First-principles data

r2SCAN+U shifted to the HSE06 gap gives TiURbO5 in C2/c a RI (long-wavelength limit) of 1.92, an ε∞ of 3.67, a n(589 nm) of 1.96, a Δn(λ → ∞) of 0.060, a birefringence Δn at 589 nm of 0.065 and an Abbe number (νd) of 29.
r2SCAN+rVV10 gives Tl3NdSm2S6 in C2/m an electron effective mass along [010] of 0.60 mₑ, an a-axis electron effective mass of 0.61 mₑ and an electron effective mass perpendicular to the ab plane of 7.9 mₑ.
rVV10 predicts that sphalerite-type cadmium(II) selenide has a compression modulus of 46 GPa. In the lab, CdSe (wurtzite, P63mc) shows a bulk modulus of 53.7 GPa.
r2SCAN gives a neutral tantalum-site vacancy in Nb5Ta2 in I4/mmm (periodic cell with 35 atoms) a mean outward displacement of first-shell atoms from the defect site of -0.148 Å and a maximum atomic displacement in the host lattice of 0.160 Å.
r2SCAN predicts that Al3In3N2As4 in P3m1 has an average volume per atom of 21.0 Å3/atom.
r2SCAN predicts that Pt2Nb in I4/mmm has an enthalpy of formation of -0.75 eV atom⁻¹.
r2SCAN predicts that Zn3AuIr2Y3 in P-62m has a shear modulus of 39.3 GPa, a Young modulus of 105 GPa, a Poisson's ratio σ of 0.34, a mass density of 9.93 g cm⁻³, a bulk modulus of elasticity of 109 GPa and a universal anisotropy index (5G_V/GR + KV/KR − 6) of 0.21.
PBEsol+DMFT gives CaNiO2 in P4/mmm (at 4 GPa) a maximum long-time d-shell magnetic moment in the paramagnetic phase of 1.655 μB and a largest equal-time local magnetic moment of any d shell of 1.770 μB.
r2SCAN gives Bi4Ni4ZrHf2 in I-42m (at 300 kelvin) a lattice thermal conductivity of 7.2 W/(m K), a lattice thermal conductivity κ_pure of isotopically pure material of 7.2 W/(m K), a lattice thermal conductivity at a grain size of 100 nm of 3.8 W/(m K), a phonon thermal diffusivity Dph of 3.8 mm²/s, an isochoric heat capacity per unit volume of 1.87 MJ/(m³ K) and an anharmonic phonon line width in % of frequency (heat-capacity-weighted average) of 0.68.
LAK predicts that BeHg3STe3 in Pmm2 (remark: doubtful: the gap is so narrow that the bands may be crossed or inverted) has a calculated minimum direct band gap of 0.085 eV.
HSE06 predicts that CsTlSe2H2 in I4/m has a calculated Eg (direct) of 2.55 eV, a calculated energy gap including spin-orbit interaction of 2.34 eV and a calculated minimum vertical band gap in the presence of SOC of 2.35 eV.
r2SCAN gives Ni7Si8 in P2/m a density of states at the Fermi level of 0.31 per eV per atom.
r2SCAN+rVV10 gives C18H30CdN4O6S2 in P-1 a C44 of 3.5 GPa, a C55 of 8.3 GPa, a C66 of 8.3 GPa, a C14 of 1.7 GPa, a C15 of 1.0 GPa and a C16 of -5.4 GPa.
r2SCAN+SOC gives chalcopyrite Ga2AsP in I-42d an undoped Seebeck coefficient at 900 K in the density-of-states scattering model of -206 μV/K.
r2SCAN with HSE06 band edges predicts that crystalline Mo3Al on amorphous Al2O3 with 2 O/nm² between them (remark: a learned potential made the glass; doubtful) has a Schottky barrier to the valence band of 4.154 eV.
r2SCAN predicts that SnRhZr in P-62m has an optical dielectric constant (real part, 633 nm) of 16 and an ε2 at 633 nm of 23.
r2SCAN+rVV10 gives Pd16S7(110) [I-43m]/RbTbSe2(10-14) [R-3m] a minimum interfacial distance of 2.46 Å.
r2SCAN gives ZnCuIr2Sc4 in R-3m a Zn NQCC (absolute value) of 0.666 MHz and a highest pure quadrupole resonance frequency of zinc of 0.200 MHz.
PBEsol+SOC predicts that Y3NiPt2Zn3 in P-62m has a critical temperature for superconductivity with Coulomb parameter μ* = 0.10 of 2.3 K and a critical temperature for superconductivity with Coulomb parameter μ* = 0.16 of 0.86 K.
HSE06 gives the (11-20) face of AlPd4YMg2 in R-3m (film thickness 6.8 Å) a calculated electronic band gap of 0.00 eV.
r2SCAN+rVV10 gives Sr6Sb3As in P21/c a convex hull distance ΔE_hull of 61 meV per atom, an atomization energy per atom of 3.53 eV atom⁻¹, a mass density of 4.08 g cm⁻³ and a ΔEf with SOC of -1.221 eV atom⁻¹.
r2SCAN+SOC predicts that CuPt-ordered In2AsP (remark: The undoped crystal's own electrons and holes change the coefficient by 10 μV/K or more up to 10¹⁸ per cm³ at 600 K and up to 10¹⁹ at 900 K, and the second set's often at heavier doping and lower temperature too. Those values, of which some even have their sign reversed, hang on the gap, and on giving electrons and holes the same relaxation time. r2SCAN usually makes a gap too narrow. HSE06 gives these bands a gap of 0.74 eV) has a thermoelectric power of the undoped crystal parallel to the a axis at 300 K of -559 μV/K, a thermoelectric power of the undoped crystal parallel to the a axis at 600 K of -282 μV/K, a thermoelectric power of the undoped crystal parallel to the a axis at 900 K of -180 μV/K, a thermopower S (undoped, c direction, 300 K) of -734 μV/K, a thermopower S (undoped, c direction, 600 K) of -354 μV/K and a thermopower S (undoped, c direction, 900 K) of -228 μV/K.
r2SCAN gives InZn3Ag3 in P63/m a lightness (L*) of 86, a redness (a*) of 0.00, a b* of -4 and a CIELAB chroma C* of 4.
r2SCAN gives a-Si0.56Al0.44Ox (remark: a learned potential made the glass) a formation energy per atom (ΔEf) of -2.969 eV atom⁻¹.